First-principles data

BaPdInSi2 [I4mm]
functional: SG4
ΔH_f: -0.51 eV per atom

HfCoSi [P4/nmm, #129]
functional: r²SCAN
EFG tensor eigenvalue V_zz for Hf: -9.29 ×10²¹ V/m²
EFG asymmetry parameter η at the Hf site: 0.00
Hf NQCC (absolute value): 757 MHz
max. NQR freq. (Hf): 162 MHz
EFG tensor eigenvalue V_zz for Co: -2.54 ×10²¹ V/m²
EFG asymmetry parameter η at the Co site: 0.00

Ti₆Mn₅Ir [Immm, #71]
functional: r²SCAN
electronic density of states at the Fermi level N(E_F): 0.65 per eV per atom

TaVRu2Sb2 [Pm]
functional: r²SCAN
energy above the ground-state hull: 14 meV atom⁻¹
atomisation energy per atom: 5.44 eV per atom
ρ_calc: 9.99 g/cm³
formation energy E_f calculated with spin–orbit coupling (SOC): -0.380 eV per atom

CaZnIn4 [Cmcm]
functional: r²SCAN
ΔH_f: -0.27 eV per atom

amorphous Ga30Zn29Sn24Si17 oxide
functional: r2SCAN+rVV10
remark: a learned potential made the glass
volumetric mass density: 5.183 g/cm³
modulus of elasticity: 95.1 GPa
average coordination number of the cations: 4.66
average distance between bonded atoms: 1.925 Å
formation energy per atom (E_form): -2.01 eV per atom

Co3Ni4Ge [R-3m]
functional: r²SCAN
mean atomic volume: 10.9 Å^3/atom

KSrPuCl₆ [P3̄1c, #163]
functional: r2SCAN+rVV10
computed electronic band gap: 1.13 eV

Fm-3m NaCl(100) on I-42d CuGaS2(110), fit 2
functional: r2SCAN+rVV10 with HSE06 band edges
valence-band offset (film minus the substrate): -2.90 eV
conduction-band offset (film minus the substrate): 1.60 eV

Ce₄NiSb₄ [P6₃/mmc, #194]
functional: r²SCAN
ρ_calc: 6.76 g/cm³
formation energy with respect to competing phases: 27 meV atom⁻¹
atomisation energy per atom: 4.64 eV per atom
density of states at the Fermi energy: 0.36 per eV per atom

RbAgScCl₆ [C2, #5]
functional: r2SCAN+rVV10
energy above the ground-state hull: 62 meV atom⁻¹
atomisation energy per atom: 3.60 eV per atom
ρ_calc: 2.80 g/cm³

AuInS [P2₁/c, #14], S_In
functional: HSE
remark: further charges may be stable
(-1/+1) level relative to the valence band maximum: 0.77 eV
(-1/+1) level's depth below the conduction band minimum: 0.61 eV
(-3/-1) level relative to the valence band maximum: 1.35 eV
(-3/-1) level's depth below the conduction band minimum: 0.03 eV

TlAgThSe₃ [Cmcm, #63]
functional: r2SCAN+rVV10
remark: without LO-TO splitting
highest phonon wavenumber at q = 0 (without LO–TO splitting): 191 cm^-1

a-Mo₅₄B₄₀P₆
functional: r²SCAN
remark: a learned potential made the glass
Kubo-Greenwood dc resistivity at T = 300 K: 157 μΩ-cm

SrNi₃Ti₄O₁₂ [Im3̄, #204]
functional: r2SCAN+U shifted to the HSE06 gap
direct absorption onset at α = 10 μm⁻¹: 3.84 eV
direct absorption coefficient at 589 nm: 0.00 per μm
theoretical maximum power conversion efficiency of a 0.5 μm thick solar cell from direct absorption: 2.4 %

K-phase YSiO2N [C2/c], F on O's site, site 8f at 0.14 0.15 0.2
functional: HSE
remark: further charges may be stable; By its imaginary polar vibration the perfect crystal would distort at 0 K, and these numbers are for the undistorted form
(-1/+1) level relative to the valence band maximum: 4.21 eV
(-1/+1) level's depth below the conduction band minimum: 1.56 eV

Pd₅AuSb [P4/mmm, #123]
functional: r²SCAN
elastic stiffness C11: 186 GPa
elastic stiffness C12: 134 GPa
elastic stiffness C13: 141 GPa
elastic stiffness C33: 192 GPa
elastic stiffness C44: 62.6 GPa
elastic stiffness C66: 53.7 GPa

Cu₂Hg₀.₂₅Fe₀.₇₅GeS₄ [I4̄2m, #121], random alloy
functional: r²SCAN
site-averaged size of the atomic-sphere spin moment on iron: 3.22 μB

MgZn4O5 [P3m1]
functional: r2SCAN+SOC
thermoelectric power of the undoped crystal parallel to the a axis at 900 K: -619 μV K⁻¹

molybdenite (molybdenum disulphide) [P6₃/mmc, #194], P_S-Ti_Mo pair
functional: HSE
(-2/-1) level relative to the valence band maximum: 0.63 eV
(-2/-1) level's depth below the conduction band minimum: 0.81 eV

tantalum nitride [P6̄2m, #189]
functional: r²SCAN
thermal pressure coefficient along the a axis at 300 K: 3.5 MPa/K
temperature derivative of thermal pressure in the b direction at 300 K: 3.5 MPa/K
temperature derivative of thermal pressure in the c direction at 300 K: 4.9 MPa/K

Pd₂PtIn [Pmmn, #59]
functional: r²SCAN
PDOS(E_F) of palladium 4d orbitals per eV per atom of Pd: 0.29
PDOS(E_F) of platinum 5d orbitals per eV per atom of Pt: 0.45
PDOS(E_F) of indium 5s orbitals per eV per atom of In: 0.067
PDOS(E_F) of indium 5p orbitals per eV per atom of In: 0.25

tetragonal W₅Si₃(110)/orthorhombic Li₂PdO₂(001)
functional: r2SCAN+rVV10
shortest film–substrate distance: 1.71 Å
interface dipole potential: 1.45 eV

K3NdDy2Se6 [C2/m]
functional: r2SCAN+rVV10
mean atomic volume: 29.1 Å^3/atom